Simulation summary

- Mg2TeSe (space group #8): r²SCAN+rVV10 and r²SCAN (remark: signs depend on the cell's orientation) piezoelectric strain coefficient d11 5.0 pC/N, piezoelectric strain coefficient d12 -1.9 pC/N, piezoelectric strain coefficient d13 -2.8 pC/N, piezoelectric strain coefficient d15 3.6 pC/N, piezoelectric strain coefficient d24 -8.0 pC/N, piezoelectric strain coefficient d26 -3.2 pC/N
- BaAg2TiSe3S (space group #1): r²SCAN+rVV10 and r²SCAN (remark: signs depend on the cell's orientation) piezoelectric strain coefficient d21 3.0 pC/N, piezoelectric strain coefficient d22 2.5 pC/N, piezoelectric strain coefficient d23 -5.1 pC/N, piezoelectric strain coefficient d24 -5.2 pC/N, piezoelectric strain coefficient d25 0.5 pC/N, piezoelectric strain coefficient d26 19.3 pC/N
- Ba2CaSi4B2O14 (space group #121): r2SCAN (remark: signs depend on the cell's orientation) piezoelectric strain coefficient d14 -4.4 pC/N, piezoelectric strain coefficient d36 -4.3 pC/N
- Ba2MoO5 (space group P1): r2SCAN (remark: signs depend on the cell's orientation) piezoelectric strain coefficient d11 -6.8 pC/N, piezoelectric strain coefficient d12 3.9 pC/N, piezoelectric strain coefficient d13 0.6 pC/N, piezoelectric strain coefficient d14 0.5 pC/N, piezoelectric strain coefficient d15 0.1 pC/N, piezoelectric strain coefficient d16 0.1 pC/N
- LiInRh4O8 (space group F-43m): r2SCAN (remark: signs depend on the cell's orientation) piezoelectric strain coefficient d14 4.2 pC/N
- SrHfGe2O7 (space group C2): r2SCAN (remark: signs depend on the cell's orientation) piezoelectric strain coefficient d14 5.3 pC/N, piezoelectric strain coefficient d16 4.5 pC/N, piezoelectric strain coefficient d21 1.1 pC/N, piezoelectric strain coefficient d22 -3.1 pC/N, piezoelectric strain coefficient d23 -1.1 pC/N, piezoelectric strain coefficient d25 3.2 pC/N
- NaGe2N3 (space group #36): r2SCAN (remark: signs depend on the cell's orientation) piezoelectric strain coefficient d15 6.1 pC/N, piezoelectric strain coefficient d24 0.4 pC/N, piezoelectric strain coefficient d31 1.7 pC/N, piezoelectric strain coefficient d32 0.5 pC/N, piezoelectric strain coefficient d33 -2.5 pC/N
- ZnAlON (space group Pmc21): r2SCAN (remark: signs depend on the cell's orientation) piezoelectric strain coefficient d15 5.2 pC/N, piezoelectric strain coefficient d24 4.7 pC/N, piezoelectric strain coefficient d31 3.2 pC/N, piezoelectric strain coefficient d32 2.1 pC/N, piezoelectric strain coefficient d33 -3.0 pC/N
- CuCd2InS4 (copper cadmium indium sulfide) (space group #121): r2SCAN (remark: signs depend on the cell's orientation) piezoelectric strain coefficient d14 9.2 pC/N, piezoelectric strain coefficient d36 8.9 pC/N
- Ag2FeSiS4 (space group Pc): r²SCAN and HSE06 (remark: signs depend on the cell's orientation) piezoelectric strain coefficient d31 1.3 pC/N, piezoelectric strain coefficient d32 -1.3 pC/N, piezoelectric strain coefficient d33 -0.5 pC/N, piezoelectric strain coefficient d35 9.1 pC/N